DFT results

With r2SCAN, we obtain for Rh$_5$AgGa$_4$ (P4/mmm) a mean Bader effective charge Q$_B$ of Rh of -0.56 e, a mean Bader effective charge Q$_B$ of Ag of 0.04 e and a mean Bader effective charge Q$_B$ of Ga of 0.69 e.
Calculations on Zr(NH$_3$)F$_4$ (P-1) with HSE06 yield a calculated energy band gap of 6.81 eV.
Calculations on CaLaYAg (P4mm) with r2SCAN yield an ω$_p$ of 2.06 eV, a root mean square (RMS) electron velocity on the Fermi surface of 2.41 ×10⁵ m/s, a ρ$_{0λ}$ product of 31.3 ×10⁻¹⁶ Ω m², a minimum plasma energy ħω_p of 1.34 eV, a maximum plasma frequency of 2.34 eV and a resistivity × MFP along the best axis of 25.2 ×10⁻¹⁶ Ω m².
With r²SCAN+rVV10, we obtain for BiInTe (Pnma) a percent change in lattice parameter a per 1% change in volume of 0.05, a percent change in lattice parameter b per 1% change in volume of 0.00 and a percent change in lattice parameter c per 1% change in volume of 0.94.
With HSE06, we obtain for SbSe$_2$ (C2/m) a high-frequency dielectric constant of 13.3, a RI of 3.65, an optical birefringence of 1.177, a reflectance R (hν < E$_g$) of 0.325 and an electronic contribution to the polarizability of 15.8 Å³ per formula unit.
Calculations on the complex formed by C replacing O and Mg replacing Zr in monoclinic ZrO$_2$ with HSE06 yield a transition level (-2/-4) above E$_v$ of 3.72 eV and a transition level (-2/-4) below E$_c$ of 1.48 eV.
Calculations on HfZrTiPd$_4$P$_4$ (Pm) with r2SCAN yield a stiffness matrix element C$_{46}$ of -0.6 GPa.
With Meep, on r²SCAN, we obtain for NbMoN (P4/nmm) a wire-grid PER at 365 nm of 46.6 dB and a TM transmittance of the wire-grid polarizer at 365 nm of 61 %.